First-principles data

Task: estimate the r2SCAN meta-GGA result for Sr4In2Au6Sn3Ge5 (space group Fmm2).
Answer: cell volume 1877 Å³ and number of formula units Z 4

Task: estimate the r2SCAN meta-GGA result for In₃BP₂As₂ (space group No. 160).
Answer: unit-cell volume (hexagonal axes, Z = 3) 564.1 Å³

Task: estimate the HSE06+D3 result for AlGa₃₅Se₃₆ (space group No. 156).
Answer: volume of the unit cell 1703 Å³ and number of formula units Z 1

Q: What does DFT (PBEsol) give for L21 AlCo₂Nb?
A: The conventional cell volume is 204.2 Å³ and the number of atoms in the cell is 16.

Q: What does r2SCAN meta-GGA give for antiperovskite InTi₃C?
A: The unit cell volume is 75.85 Å³, the number of atoms in the cell is 5 and the volume per atom is 15.17 Å³.

Task: estimate the PET-OMat-S (machine-learned potential) result for Ag3NbS3Se (space group R3m).
Answer: cell volume V (hexagonal axes, 24 atoms) 684.8 Å³

Task: estimate the r²SCAN+rVV10 result for V₃SiN (space group No. 63).
Answer: unit cell volume 223.6 Å³ and number of atoms in the cell 20

Task: estimate the r²SCAN+rVV10 result for UHgO₄ (space group No. 65).
Answer: cell volume 181.3 Å³ and number of formula units Z 2